DFT results

Task: estimate the r2SCAN+U result for trigonal PbCdNiF6 (lead cadmium nickel fluoride) in P-31c, no. 163.
Answer: energy above hull 45 meV/atom, density 5.89 g/cm³ and formation energy with spin-orbit coupling -2.379 eV/atom

Q: What does DFT (r2SCAN) give for Rh(Se2O5)(SeO4) in Cc?
A: The energy above hull is 82 meV/atom, the cohesive energy is 3.60 eV/atom and the density is 4.42 g/cm³.

Task: estimate the r2SCAN+U result for monoclinic Rb2Li2PuO4 (rubidium lithium plutonium oxide) in C2/m, no. 12.
Answer: energy above hull 0.0 meV/atom and density 6.01 g/cm³

Q: What does r2SCAN+rVV10 give for C14H12ClN3OS in P-1?
A: The energy above hull is 232 meV/atom, the cohesive energy is 5.03 eV/atom and the density is 1.58 g/cm³.

Task: estimate the r2SCAN+rVV10 result for monoclinic Cs3Sr2PaSe6 (cesium strontium protactinium selenide) in C2/m, no. 12.
Answer: energy above hull 0.0 meV/atom, cohesive energy 4.33 eV/atom, density 5.06 g/cm³ and formation energy with spin-orbit coupling -1.900 eV/atom

Q: What does DFT (r2SCAN) give for rhombohedral CuYTeS in R-3m, no. 166?
A: The energy above hull is 80 meV/atom, the cohesive energy is 4.61 eV/atom, the density is 5.47 g/cm³ and the formation energy with spin-orbit coupling is -1.299 eV/atom.

Task: estimate the DFT (r2SCAN) result for Y2ScN3 in Immm.
Answer: energy above hull 59 meV/atom, cohesive energy 6.41 eV/atom and density 5.39 g/cm³

Q: What does r2SCAN+rVV10 give for rhombohedral Sr4N2IBr in R-3m, no. 166?
A: The energy above hull is 2 meV/atom, the cohesive energy is 3.99 eV/atom, the density is 4.79 g/cm³ and the formation energy with spin-orbit coupling is -1.451 eV/atom.

Task: estimate the DFT (r2SCAN) result for alpha-Zn3P2.
Answer: energy above hull 0.0 meV/atom, cohesive energy 2.51 eV/atom and density 4.69 g/cm³
Experiment gives Zn3P2 (P42/nmc) a density of 4.55 g/cm³ (288 to 298 K).

Task: estimate the DFT (r2SCAN) result for tetragonal BaSr2In2O6 (barium strontium indium oxide) in I4mm, no. 107.
Answer: energy above hull 46 meV/atom, cohesive energy 4.93 eV/atom and density 5.96 g/cm³

Q: What does DFT (r2SCAN) give for Cs3NaHg2F8 in P-3m1?
A: The energy above hull is 85 meV/atom, the cohesive energy is 3.12 eV/atom, the density is 5.54 g/cm³ and the formation energy with spin-orbit coupling is -2.327 eV/atom.

Task: estimate the DFT (r2SCAN) result for La2BiCuS5 in Pnma.
Answer: energy above hull 0.0 meV/atom, cohesive energy 4.79 eV/atom, density 5.73 g/cm³ and formation energy with spin-orbit coupling -1.550 eV/atom